First-principles data

| formula | space group | functional | remark | result |
|---|---|---|---|---|
| Sr2CaAg2 | P4/mbm | r²SCAN | metallic, and in good metals electrons carry most of the heat | bulk over shear modulus 2.24; longitudinal sound speed 3.22 km/s; transverse sound speed 1.70 km/s; mean sound speed 1.90 km/s; Debye temperature 177 K; minimum lattice thermal conductivity 0.36 W/(m K) |
| Ti2RuRh | Fm-3m | PBEsol | - | volume 14.3 Å³ per atom |